Simulation summary

NiMnSbO6 (P-31c)
functional: r2SCAN+U
density of states at the Fermi level: 0.41 per eV per atom

anti-CdCl2-type cesium monoxide, Tm at the Cs position (Tm$_{\mathrm{Cs}}$)
functional: r2SCAN+rVV10 with HSE06 band edges
remark: further charges may be stable
ZPL (e⁻ capture at q = +2): 1.35 eV
reorganisation energy λ for electron capture by a centre of charge +2: 0.51 eV
mean phonon energy of the q → q − 1 electron-capture transition with q = +2: 38 meV
classical barrier for nonradiative electron capture in the +2 charge state: 0.36 eV
emission peak energy for radiative electron capture in charge state +2: 0.85 eV
PL FWHM (300 K, electron capture, initial charge +2): 0.41 eV

Ba$_{4}$MgSi$_{2}$N$_{6}$ (Fddd, #70)
functional: r2SCAN+rVV10
E$_{form}$: -1.22 eV/atom

ScHf$_{2}$ZrN$_{4}$ (P2/m, #10), O at the N position (O$_{\mathrm{N}}$) (next to 3 Hf, 1 Sc and 2 Zr), 1/16 substitution
functional: PBEsol
DOS within ~0.4 eV of E$_{F}$: 0.282 states/eV per atom

ordered MoSe$_{0.5}$S$_{1.5}$ (Pm, #6), 2D sheet, 3 monolayers
functional: r2SCAN+D3(BJ)
remark: doubtful
surface ionization potential (IP): 5.81 eV

Zr2NiAl2 (C2/c)
functional: r2SCAN
optical absorption per unit volume of a small spherical particle in water between 400 and 700 nm: 16 μm²/μm³
optical absorption per unit volume of a small spherical particle in water between 700 and 1350 nm: 5.9 μm²/μm³

YTiTa2O8 (P2)
functional: SCAN+rVV10
highest spin magnetic moment among all atomic sites: 0.855 μB
median photon energy of the optical transitions: 7.371 eV

Cs2GeF2Cl4 (I4/mmm), at 3 GPa
functional: r2SCAN
min. optical phonon freq. at Γ (imag. as negative): 11.07 cm^-1
one-third of the trace of the high-frequency dielectric tensor: 2.744
static refractive index n(0) averaged over directions: 1.656
n$_{e}$ − n$_{o}$: -0.067